Simulation summary

Sn$_{2}$AuNi$_{3}$ (No. 194) was studied in MVS, where its average DOS within approximately ±0.4 eV of the Fermi level equals 0.505 states/eV per atom.
A C dopant on a B site in Ir$_{4}$Sc$_{2}$Mg$_{2}$B (No. 139) (1 in 4) was studied in DFT (LDA), where its average DOS within approximately ±0.4 eV of the Fermi level equals 0.297 states/eV per atom.
Neutral Sn on the Pd site in Sn$_{3}$PdSr (No. 107) (25-atom cell) was studied in DFT-r2SCAN, where its average DOS within approximately ±0.4 eV of the Fermi level equals 0.319 states/eV per atom.
Within DFT-HSE06, a Pb dopant on an In site in InAg$_{5}$ (No. 189) (1 in 6) is found to have an average DOS within approximately ±0.4 eV of the Fermi level of 0.254 states/eV per atom.